DFT results

At the r²SCAN level, BeWO$_4$ [F$\bar{4}$3m] shows a unit cell volume of 476.4 Å³, a number of formula units Z of 4 and a volume per atom of 19.85 Å³.

At the PET-OMat-S (machine-learned potential) level, Ga$_2$Al$_2$Te$_5$Se [P1] shows a conventional cell volume of 318.6 Å³ and a number of formula units Z of 1.

According to optB86b-vdW, WVC$_2$ [Pmm2] has a unit cell volume (4 atoms) of 39.45 Å³.

At the GGA-PBE level, YNi5Sn [Pnma] shows a unit-cell volume (28 atoms) of 399.6 Å³.

At the GGA-PBE level, ScMg2TaS6 [Fm-3m] shows a unit-cell volume of 916.7 Å³ and a number of atoms in the cell of 40.

According to GGA-PBE, Ta$_2$Ni [P6$_2$22] has a unit cell volume (Z = 6) of 283.7 Å³.

At the r²SCAN level, InTaN$_2$ [P$\bar{6}$m2] shows a conventional cell volume (4 atoms) of 55.44 Å³ and a volume per atom of 13.86 Å³.

According to r²SCAN, Na$_2$Cu$_2$TiSe$_4$ [C2/m] has a unit cell volume (18 atoms) of 358.9 Å³.

According to rVV10, HfSi$_3$C$_2$Ge$_2$ [P3m1] has a conventional cell volume (8 atoms) of 124.3 Å³ and a volume per atom of 15.54 Å³.

At the HSE level, AlInTe$_2$ [I222] shows a unit-cell volume of 488.9 Å³, a number of formula units Z of 4 and a volume per atom of 30.56 Å³.

At the r2SCAN+U+rVV10 level, BaFe2O3(OH)2·7H2O [P-1] shows a conventional cell volume (62 atoms) of 576.6 Å³.

According to r2SCAN+rVV10, CuPtS$_4$ [C2/c] has a volume of the conventional unit cell (24 atoms) of 520.8 Å³.

At the r2SCAN+rVV10 level, BiOsS [P2$_1$/c] shows a volume of the conventional unit cell of 235.6 Å³, a number of atoms in the cell of 12 and a volume per atom of 19.63 Å³.

According to r2SCAN+D4, In$_2$Ga$_2$SSe$_3$ [P3m1] has a cell volume V of 211.7 Å³ and a number of formula units Z of 1.

At the r²SCAN level, CuV2O6 [P-1] shows a volume of the unit cell (9 atoms) of 110.4 Å³.

At the PET-OMat-S (machine-learned potential) level, ordered CdTe$_{0.25}$S$_{0.75}$ [P$\bar{4}$3m] shows a unit-cell volume (8 atoms) of 228.2 Å³ and a volume per atom of 28.53 Å³.

At the r²SCAN level, HfRh$_2$Zn [Fm$\bar{3}$m] shows a unit cell volume of 241.4 Å³ and a number of atoms in the cell of 16.

According to GGA-PBEsol, Si$_5$C$_3$ [P$\bar{4}$3m] has a cell volume (8 atoms) of 99.85 Å³ and a volume per atom of 12.48 Å³.

At the r2SCAN+rVV10 level, Rh4AgIn5 [P4/m] shows a volume of the conventional unit cell of 169.1 Å³, a number of atoms in the cell of 10 and a volume per atom of 16.91 Å³.

At the GGA-PBEsol level, GdCo5 [P6/mmm] (remark: not the ground state) shows a unit-cell volume (Z = 1) of 79.39 Å³.

According to revTPSS, PbB$_4$O$_7$ [Pmn2$_1$] has a volume of the conventional unit cell (Z = 2) of 206.6 Å³.

At the r²SCAN level, body-centered cubic Li shows a volume of the unit cell (2 atoms) of 42.30 Å³.

At the PET-MAD-S 1.6 (machine-learned potential) level, Cu$_2$AlBSe$_4$ [I$\bar{4}$] shows a volume of the unit cell of 307.8 Å³ and a number of atoms in the cell of 16.

According to SCAN+rVV10, Mg$_2$PbZnS$_4$ [P3m1] has a unit cell volume of 191.6 Å³ and a number of atoms in the cell of 8.

According to BEEF-vdW, Cs$_2$BaCaZnSe$_4$ [Cm] has a cell volume (Z = 2) of 688.5 Å³ and a volume per atom of 38.25 Å³.

At the MS2 level, beta-pyrochlore RbOs$_2$O$_6$ shows a unit cell volume (72 atoms) of 1034 Å³.

At the GGA-PBEsol level, CaMgInZn$_3$ [I4/mmm] shows a unit cell volume of 474.6 Å³ and a number of atoms in the cell of 24.

According to r2SCAN+rVV10, TlPbCl$_3$ [Pnma] has a unit cell volume of 612.8 Å³ and a number of atoms in the cell of 20.

At the r²SCAN level, Ca3(BO3)2 [R-3c] shows a unit cell volume (hexagonal axes, Z = 6) of 758.3 Å³ and a volume per atom of 11.49 Å³.

According to MACE-MPA-0 (machine-learned potential), rutile (TiO$_2$) has a unit cell volume of 64.08 Å³ and a number of atoms in the cell of 6.

At the GGA-PBE level, NaB$_2$F$_7$ [C2] shows a unit cell volume of 290.0 Å³ and a number of formula units Z of 2.

According to r²SCAN, LaV$_4$Fe$_8$ [I4/mmm] has a unit-cell volume (Z = 2) of 364.3 Å³.